Within SevenNet-0 (machine-learned potential), Al₃GaTe₆ [P1] is found to have a cell volume of 329.1 Å³ and a number of formula units Z of 1.
MnFe₂Br₈ [C2/m] was studied in r2SCAN+U+rVV10, where its cell volume (22 atoms) equals 664.6 Å³.
Within AM05, ScRhCuSi₂ [F222] is found to have a cell volume of 294.5 Å³, a number of atoms in the cell of 20 and a volume per atom of 14.73 Å³.
Within DFT (r2SCAN), PbCrPuO₆ [P-31c] is found to have a cell volume (Z = 2) of 258.7 Å³.
Within DFT (r2SCAN), ScMn₆AlGe₅ [P-6m2] is found to have a cell volume (13 atoms) of 185.8 Å³.
InF₃ [Pnma] was studied in PET-OMAD-S (machine-learned potential), where its cell volume equals 184.9 Å³ and its number of atoms in the cell equals 16.
Within DFT (LDA), C14H10In2Cl4O4 [P-1] is found to have a cell volume of 407.1 Å³, a number of formula units Z of 1 and a volume per atom of 11.97 Å³.
Within DFT (PBEsol), Ti₃C₂Al MAX phase is found to have a cell volume of 149.2 Å³, a number of atoms in the cell of 12 and a volume per atom of 12.44 Å³.
Within r2SCAN+D3(BJ)-ATM, Al6BAs7 [R3m] is found to have a cell volume (hexagonal axes, Z = 3) of 899.7 Å³.
TlVO₂F₂ [Amm2] was studied in DFT (r2SCAN), where its cell volume equals 179.3 Å³ and its number of atoms in the cell equals 12.
calcium ferrite-type SrIn₂O₄ was studied in PET-MAD-S 1.6+D3(BJ) (machine-learned potential), where its cell volume (28 atoms) equals 368.1 Å³.
Lu₂Br₅ [P2₁/m] was studied in rVV10, where its cell volume (14 atoms) equals 400.3 Å³.